Simulation summary

zircon-type LuVO₄ by r²SCAN → cell volume 307.9 Å³, number of formula units Z 4, volume per atom 12.83 Å³
TaP (space group P6̄m2) by DFT-LDA → cell volume 30.27 Å³, number of atoms in the cell 2
Al₃Ga₃P₂As₄ (space group P3m1) by r²SCAN → unit cell volume 263.8 Å³, number of atoms in the cell 12
GeSi₂ (space group P3̄m1) by PET-OMat-S (machine-learned potential) → cell volume 257.3 Å³, number of formula units Z 4, volume per atom 21.44 Å³
La₂In₃Ge (space group Pmm2) by r2SCAN+SOC → volume of the conventional unit cell 167.4 Å³, number of atoms in the cell 6
CsCdInTe₃ (space group C2/c) by r2SCAN+rVV10 → volume of the conventional unit cell (Z = 16) 3853 Å³, volume per atom 40.14 Å³
Cu2As (space group Fm-3m) by HSE → conventional cell volume (12 atoms) 184.6 Å³
Li₂GeI₄ (space group C2/m) by SCAN → volume of the unit cell 444.1 Å³, number of formula units Z 2